Calculated properties

CaTiF6 in Fm-3m by vdW-DF-cx -> cell volume V 564.0 Å³, number of formula units Z 4
Al2Fe3Ge in P6_3/mmc by r2SCAN+rVV10 -> cell volume V 155.8 Å³, number of formula units Z 2, volume per atom 12.98 Å³